Simulation summary

crystal & functional & remark & κ at room temperature in the Allen-Feldman model [W/(m·K)] & thermal diffusivity at room temperature [mm²/s] \\
\hline
non-crystalline Si–Zn–Ti–O (22.4 at.% Si, 6.8 at.% Zn, 6.4 at.% Ti and 64.4 at.% O) & r²SCAN+rVV10 & a learned potential made the glass; this method failed its lab check; its conductivities tend to be low & 0.774 & 0.404 \\
non-crystalline La–Lu–Al–Hf–O (12.4 at.% La, 11.6 at.% Lu, 7.7 at.% Al, 6.9 at.% Hf and 61.4 at.% O) & r²SCAN+rVV10 & a learned potential made the glass; this method failed its lab check; its conductivities tend to be low & 0.727 & 0.316 \\
non-crystalline Si–Al–La–Sr–O (18.6 at.% Si, 7.8 at.% Al, 6.3 at.% La, 4.5 at.% Sr and 62.8 at.% O) & r²SCAN+rVV10 & a learned potential made the glass; this method failed its lab check; its conductivities tend to be low & 0.727 & 0.364 \\
non-crystalline Si–La–O–N (29.9 at.% Si, 8.4 at.% La, 40.1 at.% O and 21.6 at.% N) & r²SCAN+rVV10 & a learned potential made the glass; this method failed its lab check; its conductivities tend to be low & 0.773 & 0.404 \\
non-crystalline GeAsSbSe (atomic ratio Ge:As:Sb:Se = 12:17:27:44) & r²SCAN+rVV10 & a learned potential made the glass; this method failed its lab check; its conductivities tend to be low & 0.149 & 0.111 \\
non-crystalline In–Hf–Zn–O (22.5 at.% In, 9.9 at.% Hf, 7.1 at.% Zn and 60.6 at.% O) & r²SCAN+rVV10 & a learned potential made the glass; this method failed its lab check; its conductivities tend to be low & 0.783 & 0.311 \\
non-crystalline Si–La–Al–O–N (25.8 at.% Si, 7.3 at.% La, 5.4 at.% Al, 43 at.% O and 18.4 at.% N) & r²SCAN+rVV10 & a learned potential made the glass; this method failed its lab check; its conductivities tend to be low & 0.861 & 0.426 \\
amorphous Al65Ti19Sr16 oxide & r²SCAN+rVV10 & a learned potential made the glass; this method failed its lab check; its conductivities tend to be low & 1.09 & 0.470 \\
non-crystalline Ti–Mg–O (20.3 at.% Ti, 19.5 at.% Mg and 60.2 at.% O) & r²SCAN+rVV10 & a learned potential made the glass; this method failed its lab check; its conductivities tend to be low & 1.34 & 0.496 \\
amorphous As8Te84Se8 & r²SCAN+rVV10 & a learned potential made the glass; this method failed its lab check; its conductivities tend to be low & 0.145 & 0.127 \\
non-crystalline GeAsTeS (atomic ratio Ge:As:Te:S = 15:29:10:46) & r²SCAN+rVV10 & a learned potential made the glass; this method failed its lab check; its conductivities tend to be low & 0.166 & 0.124 \\
amorphous Zn78Sn22 oxide & r²SCAN+rVV10 & a learned potential made the glass; this method failed its lab check; its conductivities tend to be low & 0.823 & 0.301 \\
non-crystalline InAsSe (atomic ratio In:As:Se = 12:28:60) & r²SCAN+rVV10 & a learned potential made the glass; this method failed its lab check; its conductivities tend to be low & 0.165 & 0.119 \\
amorphous Hf58La21Ti21 oxide & r²SCAN+rVV10 & a learned potential made the glass; this method failed its lab check; its conductivities tend to be low & 0.806 & 0.331 \\
amorphous Ge50Sb10Sn5Te35 & r²SCAN+rVV10 & a learned potential made the glass; this method failed its lab check; its conductivities tend to be low & 0.177 & 0.130 \\
non-crystalline Hf–Si–Nb–O (16.4 at.% Hf, 13.1 at.% Si, 3.3 at.% Nb and 67.2 at.% O) & r²SCAN+rVV10 & a learned potential made the glass; this method failed its lab check; its conductivities tend to be low & 0.665 & 0.309 \\